Calculated properties

Calculations on the terbium nitride TbN [Fm-3m] with PBE yield a unit-cell volume (Z = 4) of 118.3 Å³.
With r²SCAN, we obtain for the strontium gallium sulfide SrGa2S4 [Fddd] a unit-cell volume (Z = 32) of 5311 Å³.
Calculations on SiBiTe3 [R-3] with r2SCAN+D3(BJ) yield a unit-cell volume (hexagonal axes, 30 atoms) of 1007 Å³.
Calculations on Ta3Co7FeAl intermetallic [P3m1] with PBEsol yield a unit-cell volume (Z = 1) of 144.1 Å³.
Calculations on the lanthanum bismuth nitride La3BiN [Pm-3m] with r²SCAN yield a unit-cell volume of 133.9 Å³ and a number of atoms in the cell of 5.
With RPBE, we obtain for InGaPAs [R3m] a unit-cell volume (hexagonal axes) of 310.5 Å³, a number of formula units Z of 3 and a volume per atom of 25.87 Å³.
Calculations on ThOTe [P4/nmm] with PBEsol yield a unit-cell volume (6 atoms) of 126.1 Å³.
Calculations on SrGa4 intermetallic [Fmmm] with BEEF-vdW yield a unit-cell volume of 446.0 Å³ and a number of formula units Z of 4.
With PET-OMAD-S (machine-learned potential), we obtain for rhombohedral Sb [R-3m] a unit-cell volume (hexagonal axes) of 178.6 Å³ and a number of atoms in the cell of 6.
With HSE06, we obtain for MgPd3O6 [Cmmm] a unit-cell volume of 215.4 Å³ and a number of formula units Z of 2.
Calculations on NiAs2O6 [P-31m] with PET-OMat-S (machine-learned potential) yield a unit-cell volume of 92.00 Å³ and a number of atoms in the cell of 9.
With r²SCAN, we obtain for dhcp FeH [P63/mmc] a unit-cell volume of 54.56 Å³ and a number of formula units Z of 4.
Calculations on Ca2CoGaO5 [P1] with r2SCAN+U yield a unit-cell volume of 216.9 Å³, a number of formula units Z of 2 and a volume per atom of 12.05 Å³.
Calculations on monoclinic EuO(OH) with r²SCAN yield a unit-cell volume of 94.64 Å³, a number of atoms in the cell of 8 and a volume per atom of 11.83 Å³.
Calculations on LiPaO3 [Immm] with r2SCAN+rVV10 yield a unit-cell volume (Z = 4) of 237.0 Å³.
Calculations on the yttrium scandium indium nitride YScInN3 [P2/m] with PBEsol yield a unit-cell volume of 152.4 Å³ and a number of formula units Z of 2.
With r²SCAN, we obtain for Sc6Zr2Ag intermetallic [P-62m] a unit-cell volume of 208.8 Å³ and a number of atoms in the cell of 9.
With PET-OMat-S (machine-learned potential), we obtain for the barium copper telluride Ba2CuTe3 [P-6] a unit-cell volume of 298.2 Å³, a number of atoms in the cell of 6 and a volume per atom of 49.70 Å³.
Calculations on MgPb2SSe2 [P3m1] with PBEsol yield a unit-cell volume of 148.5 Å³ and a number of atoms in the cell of 6.
Calculations on Sn4HgSeTe4 [I4mm] with HSEsol yield a unit-cell volume of 585.4 Å³ and a number of formula units Z of 2.
With r2SCAN+U+rVV10, we obtain for low-temperature orthorhombic La2NiO4 a unit-cell volume of 377.7 Å³ and a number of formula units Z of 4.
With SevenNet-0 (machine-learned potential), we obtain for AuAg intermetallic [P-6m2] a unit-cell volume (2 atoms) of 36.13 Å³.
Calculations on Ag5Cu intermetallic [P4/mmm] with MS-PBEl yield a unit-cell volume of 97.18 Å³ and a number of atoms in the cell of 6.
Calculations on zincblende AlP [F-43m] with LAK yield a unit-cell volume of 166.1 Å³ and a number of formula units Z of 4.
With PBEsol, we obtain for Ag2PdSn intermetallic [P4/nmm] a unit-cell volume (Z = 2) of 138.5 Å³.
With HSE06, we obtain for LaYMg2Cd4 intermetallic [P4/mmm] a unit-cell volume of 196.4 Å³ and a number of formula units Z of 1.
Calculations on the zirconium silver germanide ZrAgGe2 [P4/nmm] with PBEsol yield a unit-cell volume of 140.3 Å³ and a number of atoms in the cell of 8.
Calculations on ferroelectric LiNbO3 [R3c] with PET-OMAD-S (machine-learned potential) yield a unit-cell volume (hexagonal axes) of 315.5 Å³ and a number of formula units Z of 6.
Calculations on Fr2K2Br3Cl [Pm] with PBEsol yield a unit-cell volume of 323.8 Å³ and a number of formula units Z of 1.
With PBEsol, we obtain for TaNiGa2 intermetallic [I4/mmm] a unit-cell volume (8 atoms) of 116.0 Å³ and a volume per atom of 14.50 Å³.
Calculations on HgCd2Te3 [Imm2] with SG4 yield a unit-cell volume (12 atoms) of 412.1 Å³.
Calculations on the magnesium tin selenide Mg4SnSe5 [R-3m] with MACE-MPA-0 (machine-learned potential) yield a unit-cell volume (hexagonal axes, 30 atoms) of 669.4 Å³.